DFT results

N-type carriers in monoclinic C7H7MgNO6 (C2/c) was studied in HSE06 + SOC, where its Seebeck coefficient at 600 K and a carrier concentration of 1e+18 cm⁻³ equals -755 μV K⁻¹, its Seebeck coefficient at 600 K and a carrier concentration of 1e+19 cm⁻³ equals -557 μV K⁻¹, its Seebeck coefficient at 600 K and a carrier concentration of 1e+20 cm⁻³ equals -359 μV K⁻¹ and its Seebeck coefficient at 600 K and a carrier concentration of 1e+21 cm⁻³ equals -167 μV K⁻¹.

tetragonal Ti2Nd2O5S2 (I4/mmm) was studied in r2SCAN meta-GGA (remark: without LO-TO splitting), where its highest Γ-point phonon frequency equals 888 cm⁻¹.

orthorhombic rhodium orthovanadate (Cmcm) (at 300 K) was studied in r2SCAN meta-GGA, where its κL along a in a single 100 nm grain equals 13 W/(m K), its lattice contribution to the thermal conductivity along b within one grain of size 100 nm equals 12 W/(m K) and its lattice thermal conductivity along the c axis within a single 100 nm grain equals 20 W/(m K).

tetragonal PtPd2Ru (P4mm) was studied in r2SCAN meta-GGA, where its unscreened intraband plasma energy equals 5.92 eV, its minimum principal-axis bare plasma energy ħω_p,min equals 5.05 eV, its localised surface plasmon Q factor (−ε1/ε2) for 633 nm light equals 0.96, its solar-weighted absorptance of an optically thick sample equals 21 %, its visible light transmission (VLT) through a 10 nm film equals 14 % and its energy width ΔE of the hyperbolic window equals 0.00 eV.

Zr3RhC (Cmcm) was studied in r2SCAN meta-GGA, where its C44 equals 32.9 GPa, its C55 equals 73.9 GPa and its C66 equals 76.7 GPa.

Within r2SCAN meta-GGA, rhombohedral Ag4SrSb2 (R-3m) is found to have a C11 of 113 GPa, a C12 of 52.0 GPa, a C13 of 29.9 GPa, a C33 of 81.0 GPa, a C44 of 8.0 GPa and a C14 of 13.6 GPa.

Within HSE06 hybrid DFT, tetragonal GdTl9Te6 (I4/m) is found to have an electronic contribution to the dielectric constant of 15.4, a refractive index n of 3.92, a linear birefringence of 0.082, a reflectance R (hν < Eg) of 0.352 and an electronic part of the polarisability (αel) of 103 Å³ per formula unit.

Within r2SCAN meta-GGA, trigonal Zr6Sc2Mg2C3N7 (P-3m1) is found to have a modulus of elasticity in shear of 114 GPa and an E of 288 GPa.

Zn_Cd in tetragonal ordered Cd0.5Zn0.5Se (P-4m2) (in the growth that favours it most) was studied in r2SCAN+rVV10 with HSE06 band edges, where its defect formation energy with EF halfway between the VBM and CBM equals 0.00 eV.

hexagonal ZnC (P63/mmc) was studied in r2SCAN+rVV10, where its number of 3d electrons per zinc atom in filled states equals 10, its Zn 3d-band center vs. EF (occupied states) equals -7.62 eV, its number of 2p electrons per carbon atom in filled states equals 2.9 and its C 2p-band center vs. EF (occupied states) equals -7.50 eV.

rhombohedral HfPbSc2O6 (R3) was studied in vdW-DF3-opt1, where its min. optical phonon freq. at Γ (imag. as negative) equals 82.31 cm⁻¹.

Within DFT (PBEsol), delafossite copper indium oxide (R-3m) (+3% shear strain between [1-100] and [11-20]) is found to have a calculated Eg of 0.35 eV.

monoclinic MoIr2CrO10 (Pc) was studied in r2SCAN meta-GGA, where its volume equals 10.7 Å^3/atom.

amorphous Zr19.5Al8.3Sc8.3O63.9 was studied in r2SCAN+rVV10 (remark: a learned potential made the glass; this method failed its lab check; its conductivities tend to be low), where its diffuson thermal conductivity (Allen-Feldman) at 300 K equals 1.13 W/(m K) and its 300 K thermal diffusivity equals 0.439 mm²/s.

monoclinic ZnAu2Sr2 (C2/m) was studied in r2SCAN meta-GGA, where its L* (CIELAB colour) equals 80, its color coordinate a* equals 4, its colour coordinate b* equals 2 and its CIELAB chroma C* equals 5.

rhombohedral As2S2Se (R-3m) (+1.5% biaxial strain in the (0001) plane) was studied in PET-MAD-S 1.6+D3(BJ) (machine-learned potential), where its volume equals 21.4 Å^3/atom.

cubic WAmRa2O6 (Fm-3m) was studied in r2SCAN+U, where its orbital-resolved DOS at EF for Ra 6d (eV⁻¹ per Ra atom) equals 0.013, its orbital-resolved DOS at EF for Am 6d (eV⁻¹ per Am atom) equals 0.036, its orbital-resolved DOS at EF for Am 5f (eV⁻¹ per Am atom) equals 1.53, its orbital-resolved DOS at EF for W 5d (eV⁻¹ per W atom) equals 0.11 and its orbital-resolved DOS at EF for O 2p (eV⁻¹ per O atom) equals 0.032.

Within r2SCAN meta-GGA, PdAuZn2 (P4/mmm) is found to have an average Pd Bader charge of -0.41 e, an average Au Bader charge of -0.67 e and an average Zn Bader charge of 0.54 e.

The 99Ru Mössbauer spectrum of Zr5RuRh2 (Pbam) was studied in r2SCAN meta-GGA, where its ruthenium isomer shift referenced to metallic ruthenium equals 0.04 mm/s, its quadrupolar coupling constant at the Ru nucleus equals -0.21 mm/s, its electric field gradient Vzz at Ru equals -2.71 ×10²¹ V/m² and its ηQ(Ru) equals 0.16.

tetragonal TiCs2Br2F4 (I4/mmm) was studied in r2SCAN+rVV10, where its electric field gradient Vzz at Cs equals 8.35 ×10²¹ V/m², its ηQ(Cs) equals 0.00, its magnitude of the Cs quadrupole coupling constant equals 0.693 MHz, its maximum cesium nuclear quadrupole resonance (NQR) frequency equals 0.148 MHz, its electric field gradient Vzz at Ti equals 10.2 ×10²¹ V/m² and its ηQ(Ti) equals 0.00.

Within r2SCAN + SOC, CrRh4Pt4 (I4/mmm) is found to have a μ_orb of Cr (spins ∥ c) of 0.050 Bohr magnetons and a local orbital moment on Cr for spin quantisation along the a axis of 0.040 Bohr magnetons.

Within r2SCAN meta-GGA, Ni10SeS7 (P1) is found to have an electronic DOS in a window of about ±0.4 eV centered on the Fermi energy of 0.517 states/eV per atom.

The (111) surface of SnTe5 (P2/m) was studied in r2SCAN+rVV10, where its γ_surf equals 0.36 J m⁻².

Within r2SCAN+rVV10, the PdTe2–ML SnS interface is found to have an unrelaxed separation energy per unit area of 0.396 J m⁻², a monolayer–substrate separation of 3.13 Å, a contact work function of 4.806 eV and a vacuum level with the sheet relative to that without it of -0.425 eV.

Within r2SCAN with HSE06 band edges, B_Ge in rhombohedral Al6Ge5 (R-3c) (site 18e at 0.35 0 0.25, in the growth that favours it most) is found to have a formation energy E_f of the defect with charge 0 for a Fermi level at the top of the valence band of 1.04 eV and a formation energy E_f of the defect with charge -1 for a Fermi level at the top of the valence band of 1.04 eV.

Within r2SCAN meta-GGA, orthorhombic Ga6Ni5 (Immm) is found to have a DOS at the Fermi level of 0.40 per eV per atom.

Within r2SCAN+rVV10, cubic TiN(100) on a tetragonal MnGa(001) substrate is found to have a work of separation per unit area of 2.08 J m⁻² and a minimum atom–atom distance between film and substrate of 1.97 Å.

Within r2SCAN+rVV10, Ir-193 Mossbauer data on monoclinic PdIrBa6 (C2/m) is found to have an iridium isomer shift referenced to metallic iridium of 3.12 mm/s.

hexagonal RuYP (P-62m) was studied in r2SCAN meta-GGA, where its λ_dip (reflectance) equals 530 nm and its reflectance at the dip equals 43 %.

orthorhombic GaMg6Ge2 (Immm) was studied in r2SCAN meta-GGA, where its real relative permittivity (n² − k²) at 633 nm equals 16 and its imaginary relative permittivity (2nk) at 633 nm equals 2.3.

monoclinic HgAg2GeTe3Se (Cm) was studied in r2SCAN+rVV10, where its splitting of the top two valence bands equals 0.03 eV.

monoclinic RhIr5Si4 (C2/m) was studied in r2SCAN+SOC (remark: doubtful: it includes the strain energy of another functional's geometry), where its ΔH_mix relative to Ir3Si2 (P-3m1) and Rh3Si2 (P-3m1) equals -5.797 meV per atom.